{"compound": "TaPt", "space_group": "Cmcm, No. 63", "method": "r²SCAN+SOC", "cell volume (8 atoms) [Å³]": 132.4}
{"compound": "HoAuPb", "space_group": "F-43m, No. 216", "method": "DFT-r2SCAN", "cell volume (Z = 4) [Å³]": 308.4, "volume per atom [Å³]": 25.70}